DFT results

formula & space group & theory & result \\
\hline
tetragonal Sn$_{5}$SSe$_{4}$ & I4/m, tetragonal & r2SCAN meta-GGA & cell volume 534.3 Å³; number of formula units Z 2 \\
orthorhombic ScB$_{5}$N$_{6}$ & Amm2, orthorhombic & PET-OMAD-S+D3(BJ) (machine-learned potential) & cell volume (Z = 2) 221.3 Å³ \\
tetragonal CuO & I4/m, tetragonal & r2SCAN meta-GGA & cell volume 180.6 Å³; number of atoms in the cell 16; volume per atom 11.29 Å³ \\
cubic CdTe & - & DFT (PBE) & cell volume (Z = 4) 291.4 Å³ \\
orthorhombic NaWO$_{2}$N & P2$_{1}$2$_{1}$2$_{1}$, orthorhombic & HSE06+D3 & cell volume 226.4 Å³; number of atoms in the cell 20; volume per atom 11.32 Å³ \\
orthorhombic Si$_{3}$Ge$_{2}$Sn & Imm2, orthorhombic & PET-MAD-S 1.6 (machine-learned potential) & cell volume (12 atoms) 279.1 Å³ \\
orthorhombic C$_{4}$H$_{7}$ClN$_{2}$Na$_{2}$O$_{4}$S & Imma, orthorhombic & r2SCAN+rVV10 & cell volume (84 atoms) 937.4 Å³ \\
trigonal In$_{2}$B$_{6}$N$_{5}$P$_{3}$ & P3m1, trigonal & HSE06 hybrid DFT & cell volume 165.4 Å³; number of formula units Z 1 \\